r2SCAN+rVV10 with HSE06 band edges run on AgMg2AlTe4 in I-42m, Mg-on-Ag antisite defect (Mg_Ag) (remark: further charges may be stable) finished: unpaired electron count at charge +1 = 0.00, unpaired electron count at charge 0 = 1
r²SCAN run on AuTi4N3 in P63/mmc finished: incompressibility = 230 GPa
r2SCAN+rVV10 run on ordered Mg0.5Zn0.5S(320) surface in Pna21 finished: surface energy per unit area = 0.68 J m-2
r²SCAN run on Ti12ZnSn3 in Pmmm finished: occupation n_5p per Sn atom = 3.4, barycentre of the filled part of the Sn 5p band referenced to the Fermi energy = -3.12 eV
r2SCAN + SOC run on YScO3 in P63cm finished: spin splitting of the valence band = 0.00 meV, spin-orbit-induced spin splitting in the conduction band = 0.00 meV
r2SCAN+rVV10 run on ordered Sn0.25Ge0.75Te in R3m finished: occupation n_5s per Te atom = 1.8, normalized first moment of the occupied Te 5s projected density of states about the VBM = -11.96 eV, occupation n_5p per Te atom = 4.1, normalized first moment of the occupied Te 5p projected density of states about the VBM = -3.57 eV
GGA-PBEsol run on BeCd3Se4 in I-42m finished: Debye temperature from elastic constants = 223.7 K
r²SCAN run on HfZnGa in P-6m2 finished: average Bader volume of Hf = 15.4 Å³, average Bader volume of Zn = 16.1 Å³, average Bader volume of Ga = 18.1 Å³
r2SCAN+rVV10 run on CH6Cl3PZn in P1 finished: energy above hull (E_hull) = 0.0 meV per atom, E_coh per atom = 3.18 eV atom⁻¹, theoretical density = 2.09 g cm⁻³
r2SCAN+U run on Fe4As2O9 in Pbam finished: largest atom-resolved magnetic moment = 3.94 μ_B, saturation magnetization = 0.00 T, energy gain of the FM state over the most stable alternative spin configuration = -183 meV per magnetic atom
GFN1-xTB (tight binding) run on moissanite-6H (SiC), shear strain of +2.25% between the [1-100] and [11-20] directions finished: harmonic average of the effective mass of holes over crystal directions = 1.016 mₑ, strain energy per atom = 2.441 meV per atom, τ = 3.076 GPa; vs measured: unstrained SiC (6H, P63mc): hole mass = 1 m_e
r2SCAN+rVV10 run on RbLuAs2S7 in C2 finished: average Bader volume of Rb = 30.2 Å³, average Bader volume of Lu = 13.9 Å³, average Bader volume of As = 14.3 Å³, average Bader volume of S = 31.8 Å³
r²SCAN run on Hf6CO2 in P-31m finished: computed VBM–CBM gap = 0.00 eV
EAM (force field) run on Co2Pt7 in Fmmm finished: incompressibility = 279 GPa
r²SCAN run on Li3Zn2Sn4 in P63/mmc finished: (ρλ)_max (worst transport axis) = 49.4 ×10⁻¹⁶ Ω m²
r2SCAN+rVV10 with HSE06 band edges run on Fm-3m Ca(100) on I4/mmm Sr3Ti2O7(001) (remark: this method failed a lab check: a barrier's change between two metals on one substrate) finished: n-SBH = 0.0862 eV, p-SBH = 3.37 eV
r2SCAN+rVV10 run on tetragonal AgGaS2(101) covered by chalcopyrite CuAlTe2(001) finished: W_sep = 0.675 J m-2, shortest distance across the interface = 2.32 angstrom, potential step due to the interface dipole = 0.698 eV
r²SCAN run on uklonskovite (NaMg(SO4)F·2H2O) finished: stiffness coefficient c11 = 78.7 GPa, stiffness coefficient c12 = 32.5 GPa, stiffness coefficient c13 = 27.7 GPa, stiffness coefficient c22 = 111 GPa, stiffness coefficient c23 = 31.2 GPa, stiffness coefficient c33 = 77.6 GPa
r2SCAN + SOC run on epsilon-CoSi, holes (remark: The undoped crystal's own electrons and holes change the coefficient by 10 μV/K or more up to 10²¹ per cm³ at 300 K, up to 10²¹ at 600 K and up to 10²¹ at 900 K, and the second set's often at heavier doping and lower temperature too. Those values, of which some even have their sign reversed, hang on the overlap, and on giving electrons and holes the same relaxation time. HSE06 gives these bands no gap) finished: Seebeck coefficient at 900 K and a carrier concentration of 1e+18 cm⁻³ = -33 uV/K, Seebeck coefficient at 900 K and a carrier concentration of 1e+19 cm⁻³ = -32 uV/K, Seebeck coefficient at 900 K and a carrier concentration of 1e+20 cm⁻³ = -28 uV/K, Seebeck coefficient at 900 K and a carrier concentration of 1e+21 cm⁻³ = 16 uV/K
MACE-MPA-0 (machine-learned potential) run on Ti3Zn2Al in Cmmm finished: incompressibility = 122 GPa
r²SCAN run on Sr2Pd3PtSi4 in P-4m2 finished: computed electronic band gap Eg with SOC included = 0.00 eV
r²SCAN run on PbSn4SeTe4(100) surface in I4/mmm, 4.4 Å thick film finished: conduction band minimum below the vacuum level = 3.61 eV
r²SCAN run on Mg2HfTiRh4 in P4/mmm finished: ratio of absorption cross-section to particle volume for a small sphere suspended in water at wavelengths of 400 to 700 nm = 15 μm²/μm³, ratio of absorption cross-section to particle volume for a small sphere suspended in water at wavelengths of 700 to 1350 nm = 5.0 μm²/μm³
r²SCAN run on Zr2TiGeO8 in C222 finished: softest optical mode frequency at q = 0 (negative if unstable) = 84.60 1/cm, direction-averaged lattice contribution to the thermal conductivity at 300 K = 4.762 W/(m K), average lattice thermal conductivity of the isotopically pure crystal at 300 K = 4.775 W/(m K)